When P1 Sb1 Sc3 (Pmmn, no. 59) is calculated with r2SCAN, the unit cell volume is 218.4 Å³ and the number of atoms in the cell is 10.
We ran r²SCAN+rVV10 on C20H24 (R-3, no. 148) and found that its volume of the conventional unit cell (hexagonal axes, Z = 3) is 1151 Å³ and its volume per atom is 8.720 Å³.
We ran r2SCAN on Mn2CoGe (F-43m) and found that its cell volume (Z = 4) is 211.1 Å³.
When C16H13BrO2S (P-1, no. 2) is calculated with r²SCAN+rVV10, the cell volume V is 660.7 Å³ and the number of formula units Z is 2.
When La4 P2 Sb1 Te1 (P2/m, no. 10) is calculated with MS0, the unit-cell volume is 245.9 Å³ and the number of atoms in the cell is 8.
When Ca3 Mo2 O7 (I4/mmm, no. 139) is calculated with r2SCAN, the unit cell volume is 302.3 Å³ and the number of atoms in the cell is 24.
We ran r²SCAN+rVV10 on Sb (C2/m) and found that its unit cell volume is 123.9 Å³ and its number of atoms in the cell is 4.
When O4 Ru1 Ta1 (C2/m, no. 12) is calculated with r2SCAN, the cell volume (24 atoms) is 269.3 Å³ and the volume per atom is 11.22 Å³.